Calculated properties

With WC, we obtain for Cu2S [Cmcm] (remark: doubtful: it relaxed to a cell whose proportions differ from the given one's by over 8%) a unit cell volume (12 atoms) of 183.6 Å³.
Calculations on Ga2Te2S [Cc] with r2SCAN+rVV10 yield a unit cell volume (Z = 4) of 570.6 Å³.
With DFT-r2SCAN, we obtain for ThCu2Si2 [I4/mmm] a unit cell volume of 165.3 Å³ and a number of formula units Z of 2.
With DFT-PBEsol, we obtain for Sc8BiSb3S4 [Fmm2] a volume of the conventional unit cell of 1356 Å³ and a number of formula units Z of 4.